Q: What does HSE give for hexagonal titanium (P6/mmm, no. 191) (+0.5% uniaxial strain along [0001])?
A: The mean Fermi velocity is 2.307 10⁵ m/s, the energy relative to the unstrained cell is 0.432 meV/atom and the uniaxial stress, positive in tension is 1.497 GPa.

Q: What does r²SCAN give for tetragonal Sr₂CoN₂ (I4/mmm, no. 139) (remark: without LO-TO splitting)?
A: The highest zone-center phonon is 735 cm⁻¹.

Task: estimate the r2SCAN + spin-orbit coupling result for InGeTe3 (P-31m) (remark: The undoped crystal's own electrons and holes change the coefficient by 10 μV/K or more up to 10¹⁸ per cm³ at 600 K and up to 10¹⁹ at 900 K, and the second set's often at heavier doping and lower temperature too. Those values, of which some even have their sign reversed, hang on the gap, and on giving electrons and holes the same relaxation time. r2SCAN usually makes a gap too narrow. HSE06 gives these bands a gap of 0.78 eV).
Answer: undoped Seebeck coefficient (300 K) 196 μV/K, undoped Seebeck coefficient (600 K) -29 μV/K and undoped Seebeck coefficient (900 K) -107 μV/K

Task: estimate the r²SCAN result for orthorhombic YNi₅Al₇ (Imm2, no. 44).
Answer: states at the Fermi level 0.32 per eV per atom

Task: estimate the r2SCAN + spin-orbit coupling result for tetragonal LaAg₂BiO₂Se₂ (P4mm, no. 99) (remark: The undoped crystal's own electrons and holes change the coefficient by 10 μV/K or more up to 10¹⁸ per cm³ at 600 K and up to 10²⁰ at 900 K, and the second set's often at heavier doping and lower temperature too. Those values, of which some even have their sign reversed, hang on the gap, and on giving electrons and holes the same relaxation time. r2SCAN usually makes a gap too narrow. HSE06 gives these bands a gap of 0.92 eV).
Answer: undoped conductivity over relaxation time (a, 300 K) 9.6e-05 ×10¹⁸ per Ω m s, undoped conductivity over relaxation time (a, 600 K) 0.062 ×10¹⁸ per Ω m s, undoped conductivity over relaxation time (a, 900 K) 0.64 ×10¹⁸ per Ω m s, undoped conductivity over relaxation time (c, 300 K) 2.3e-05 ×10¹⁸ per Ω m s, undoped conductivity over relaxation time (c, 600 K) 0.015 ×10¹⁸ per Ω m s and undoped conductivity over relaxation time (c, 900 K) 0.14 ×10¹⁸ per Ω m s

Task: estimate the r²SCAN result for tetragonal ScTiGa₂ (P4/mmm, no. 123).
Answer: field gradient's asymmetry (Ga) 0.00, quadrupole coupling size (Ga) 35.6 MHz and highest NQR line (Ga) 17.8 MHz

Task: estimate the AMSET without the carriers' screening of phonons (r2SCAN's bands fitted to HSE06's, with spin-orbit coupling) result for CuZn2GaTe4 (I-42m).
Answer: mobility of holes at 600 K by AMSET 58 cm²/(V s), peak power factor with holes at 600 K by AMSET 19.5 μW/(cm K²), Seebeck coefficient with 10¹⁹ holes per cm³ at 600 K by AMSET 355 μV/K, peak figure of merit with holes at 600 K for an assumed lattice 0.71, mobility of holes at 600 K by AMSET along the second-best axis 57 cm²/(V s) and rate at which polar phonons scatter holes in the pure crystal at 600 K 57.5 per ps

Task: estimate the r2SCAN+U+rVV10 result for monoclinic CoMnBr₄ (C2/m, no. 12).
Answer: electron mass (along b) 8.7 m_e and electron mass (along c) 13 m_e

Q: What does GFN1-xTB (tight binding) give for ZrMoS4 (Pm) (remark: doubtful: it relaxed to a cell whose proportions differ from the given one's by over 8%)?
A: The lowest optical phonon at the zone centre (negative if imaginary) is 104.1 cm⁻¹.

Task: estimate the HSE06 with r2SCAN's spin-orbit shift result for the 2D heterostructure MoₓW₁₋ₓSe₂ (x = 0.5)/WS₂.
Answer: calculated lower sheet's gap 2.04 eV and calculated upper sheet's gap 1.76 eV

Q: What does GGA-PBE give for tetragonal La₂NiGa₁₀ (I4/mmm, no. 139)?
A: The magnetic moment is 0.0 μB per atom.

Task: estimate the r2SCAN+rVV10 result for orthorhombic CsP₇ (Pbcm, no. 57).
Answer: energy above hull 0.0 meV/atom, cohesive energy 3.46 eV/atom and density 2.78 g/cm³

Q: What does r2SCAN+rVV10 give for I-4 Zr3Te(100) on Pm-3m LaMg(100)?
A: The work of separation is 2.28 J/m², the shortest distance across is 3.03 Å and the contact potential is 0.74 eV.

Q: What does r²SCAN give for tetragonal Pd₁₂In₃Sn (P4/mmm, no. 123)?
A: The states at the Fermi level is 0.68 per eV per atom.

Task: estimate the r2SCAN+rVV10 result for monoclinic TlLaSiS₄ (P2₁, no. 4).
Answer: field gradient Vzz (Tl) 6.20 ×10²¹ V/m², field gradient's asymmetry (Tl) 0.44, field gradient Vzz (La) 7.47 ×10²¹ V/m², field gradient's asymmetry (La) 0.97, quadrupole coupling size (La) 37.2 MHz and highest NQR line (La) 7.17 MHz

Q: What does r2SCAN + spin-orbit coupling give for holes in orthorhombic sodium yttrium borohydride (Cmcm, no. 63)?
A: The Seebeck coefficient at 900 K (doping 1e+18 per cm³) is 821 μV/K, the Seebeck coefficient at 900 K (doping 1e+19 per cm³) is 622 μV/K, the Seebeck coefficient at 900 K (doping 1e+20 per cm³) is 424 μV/K and the Seebeck coefficient at 900 K (doping 1e+21 per cm³) is 224 μV/K.